At the r2SCAN+rVV10 level, Cs2Se3 (Cmc21) shows a formation energy relative to the convex hull of 0.0 meV atom⁻¹, a crystal binding energy relative to isolated atoms of 2.95 eV atom⁻¹ and a calculated density of 4.51 g/cm^3.
According to r2SCAN+rVV10, CsBS2 (R-3c) has a formation energy relative to the convex hull of 0.0 meV atom⁻¹, a crystal binding energy relative to isolated atoms of 4.35 eV atom⁻¹ and a calculated density of 2.90 g/cm^3.